L1₀-ordered AuAg; PET-OMat-S (machine-learned potential); unit cell volume (Z = 1): 35.61 Å³
CsInS3 in P2_1/c; PET-OMat-S+D3(BJ) (machine-learned potential); unit cell volume (Z = 4): 636.9 Å³
AuInPd2 in P4/mmm; DFT-PBEsol; unit cell volume: 65.49 Å³; number of atoms in the cell: 4
Ti2Ru in I4/mmm; DFT-PBEsol; unit cell volume: 88.74 Å³; number of atoms in the cell: 6
Rb3SeS2 in P321; r2SCAN+rVV10; unit cell volume: 423.1 Å³; number of formula units Z: 2
InGaAl6N8 in Pm; DFT-PBEsol; unit cell volume: 178.4 Å³; number of formula units Z: 1
Tl2FBr in P4/mmm; SevenNet-0 (machine-learned potential); unit cell volume: 126.2 Å³; number of atoms in the cell: 4
Fr2NaBiBr6 in Fm-3m; r2SCAN+rVV10; unit cell volume (40 atoms): 1471 Å³
TaAs in I4_1md; rev-vdW-DF2; unit cell volume (Z = 4): 139.6 Å³; volume per atom: 17.45 Å³
Fe4PdNi7 in Cmmm; PET-OMat-S (machine-learned potential); unit cell volume: 275.8 Å³; number of formula units Z: 2
CrTi3MoN5 in I4mm; DFT-PBEsol (remark: not the ground state); unit cell volume (Z = 2): 185.0 Å³
Zr5O3 in C2; DFT-r2SCAN; unit cell volume: 754.1 Å³; number of formula units Z: 6